compound, symmetry, method, result
ZnGeTeO6, "P312, no. 149", r2SCAN+rVV10, G 70 GPa; Young's modulus E 184 GPa
AgGaTeSe, I212121, G₀W₀@r2SCAN (with r2SCAN's spin-orbit coupling added), "calculated direct QP gap minus fundamental QP gap (G_0W_0, SOC included) 0.00 eV"